| Crystal | Space group | Functional | Remark | Result | experiment |
|---|---|---|---|---|---|
| Al4CdSb4S | R3m | r2SCAN and r2SCAN+rVV10 | - | ε(0) 11 | - |
| Fe5Ir | C2/m | PBEsol | doubtful | average DOS within approximately ±0.2 eV of the Fermi level 1.501 states/eV per atom | - |
| Be2Re | P63/mmc | r2SCAN | - | calculated density 11.61 g/cc; energy above the convex hull of competing phases -208 meV atom⁻¹; E_coh 5.45 eV atom⁻¹; total DOS at the Fermi energy 0.33 per eV per atom | density 11.632 g/cm³ (X-ray density) |
| AlHo | Pbcm | r2SCAN | - | average volume per atom 23 Å³ per atom | - |